Formula; Space group; System; Theory; Remark; Result
cubic GdAlO3; -; -; r²SCAN; -; "mean Bader charge (Gd) 2.19 e; mean Bader charge (Al) 2.60 e; mean Bader charge (O) -1.60 e"
Au3 Ir2; P-3m1; -; r²SCAN; -; volume 16.2 Å³ per atom
In1 Ir4 La2 Sn3; P-4m2; -; r²SCAN; -; "nearest neighbours (Ir–Sn) 2.59 Å; nearest neighbours (Ir–In) 2.69 Å; nearest neighbours (La–Ir) 3.39 Å"
Hf2 Mg1 O5; Cmcm; Cl dopant on an O site, site 4c at 0 0.77 0.25; r2SCAN with HSE06 band edges; further charges may be stable; "transition level above valence band (+1/0) 5.26 eV; transition level below conduction band (+1/0) 1.19 eV; transition level above valence band (0/-1) 5.84 eV; transition level below conduction band (0/-1) 0.62 eV"
CeGdAl2O6; Imm2; -; r2SCAN+U; -; magnetic moment 0.60 μB per atom
Mo; P63/mmc; -; HSE03; -; "density of states within about 0.2 eV of the Fermi level 0.929 states/eV per atom; mean Fermi velocity 6.507 10⁵ m/s"
Ag2 O2 Pd1; Immm; -; r2SCAN+SOC; The undoped crystal's own electrons and holes change the coefficient by 10 μV/K or more up to 10¹⁸ per cm³ at 300 K, up to 10²⁰ at 600 K and up to 10²⁰ at 900 K, and the second set's often at heavier doping and lower temperature too. Those values, of which some even have their sign reversed, hang on the gap, and on giving electrons and holes the same relaxation time. r2SCAN usually makes a gap too narrow. HSE06 gives these bands a gap of 1.10 eV; "undoped conductivity over relaxation time (300 K) 0.025 ×10¹⁸ per Ω m s; undoped conductivity over relaxation time (600 K) 0.84 ×10¹⁸ per Ω m s; undoped conductivity over relaxation time (900 K) 3.5 ×10¹⁸ per Ω m s"
Ge0.35Te0.27Se0.38 glass; -; -; r2SCAN with HSE06's shift; "a learned potential made the glass; this method failed a lab check: Tauc gap, between like materials"; computed Tauc gap 0.894 eV